Simulation summary

Crystal; Space group; Case; Method; Remark; Result
Sr3La(CN2)2F5; Cm, monoclinic; -; DFT-r2SCAN; -; "phonon entropy Sph(50 K) 28 J/(mol K); phonon entropy Sph(100 K) 102 J/(mol K); phonon entropy Sph(200 K) 249 J/(mol K); phonon entropy Sph(298 K) 360 J/(mol K); phonon entropy Sph(600 K) 582 J/(mol K); phonon entropy Sph(1000 K) 760 J/(mol K)"
CoFe; Pmma, orthorhombic; -; PBEsol+DMFT; not the ground state; Sommerfeld coefficient γ 15.718 mJ/(mol K²)
Nb6FeRh; I4/mmm, tetragonal; -; DFT-r2SCAN; -; "hull distance 86 meV atom⁻¹; atomisation energy per atom 6.17 eV/atom; density of states at the Fermi energy 0.83 per eV per atom; bare linear specific-heat coefficient γb 15.60 mJ/(mol K²); density ρ 8.87 g cm⁻³"
Sr3Cu2Al2; Pbcm, orthorhombic; -; DFT-r2SCAN; -; "hull distance 83 meV atom⁻¹; atomisation energy per atom 3.05 eV/atom; density of states at the Fermi energy 0.56 per eV per atom; bare linear specific-heat coefficient γb 9.31 mJ/(mol K²); density ρ 4.01 g cm⁻³"
Sc6Co5Al7; P63/mcm; -; DFT-r2SCAN; -; "hull distance 0.0 meV atom⁻¹; atomisation energy per atom 4.56 eV/atom; density of states at the Fermi energy 0.63 per eV per atom; bare linear specific-heat coefficient γb 26.6 mJ/(mol K²); density ρ 4.47 g cm⁻³"
Hf3VN; Pm-3m, cubic; with the lattice vectors of Hf3TiN; PBEsol+DMFT; -; Sommerfeld coefficient γ 17.030 mJ/(mol K²)
Cr2Rh8Pt; C2/m; -; DFT-r2SCAN; -; "hull distance 49 meV atom⁻¹; atomisation energy per atom 5.20 eV/atom; density of states at the Fermi energy 1.04 per eV per atom; bare linear specific-heat coefficient γb 27.0 mJ/(mol K²); density ρ 12.33 g cm⁻³; formation energy per atom including spin-orbit coupling -0.094 eV/atom"
Sc3Ga5O12; Ia-3d; -; PBEsol, harmonic, at constant volume; -; PBEsol harmonic phonon heat capacity CV at 298 K 380 J/(mol K)
Ni3VTe2Se2; Cmm2, orthorhombic; -; DFT-r2SCAN; -; "hull distance 74 meV atom⁻¹; atomisation energy per atom 3.92 eV/atom; density of states at the Fermi energy 0.52 per eV per atom; bare linear specific-heat coefficient γb 9.92 mJ/(mol K²); density ρ 6.15 g cm⁻³; formation energy per atom including spin-orbit coupling -0.385 eV/atom"
La8Ge3Se4S; R-3m, rhombohedral; -; r²SCAN+rVV10; -; "hull distance 6 meV atom⁻¹; atomisation energy per atom 5.62 eV/atom; density of states at the Fermi energy 0.28 per eV per atom; bare linear specific-heat coefficient γb 10.4 mJ/(mol K²); density ρ 6.01 g cm⁻³"
La2Ni12Si7; P-6; -; DFT-r2SCAN; -; "hull distance 77 meV atom⁻¹; atomisation energy per atom 5.19 eV/atom; density of states at the Fermi energy 0.42 per eV per atom; bare linear specific-heat coefficient γb 20.6 mJ/(mol K²); density ρ 7.08 g cm⁻³"
TiMo; Cmmm; -; DFT-r2SCAN; -; "hull distance 72 meV atom⁻¹; atomisation energy per atom 5.20 eV/atom; density of states at the Fermi energy 1.13 per eV per atom; bare linear specific-heat coefficient γb 5.34 mJ/(mol K²); density ρ 7.43 g cm⁻³"